* Nb3Te4S2 [C2/m]: r2SCAN+rVV10 mean linear thermal expansion coefficient at 300 K within the full quasi-harmonic approximation (r2SCAN) 20.6 ppm/°C, fraction of the positive contribution to thermal expansion canceled by modes with negative Grüneisen parameters at 300 K (r2SCAN) 0.00 %, Eα² at 300 K (Young's modulus E, mean linear CTE α from dispersion-corrected r2SCAN) 17.3 J/(m³ K²)